Calculated properties

formula & symmetry & case & theory & result \\
\hline
ordered CdS$_{0.6}$Se$_{0.4}$ & R3m & biaxially strained by +1% in the (0001) plane & Stillinger-Weber (force field) & lowest ω$_{opt}$(Γ) (< 0 if imaginary) 45.96 cm-1 \\
ordered GaP$_{0.5}$Sb$_{0.5}$ & P3m1 & lattice fixed to that of In$_{2}$PSb & revPBE & electronic density of states near the Fermi level (within about 0.2 eV) 0.082 states/eV per atom \\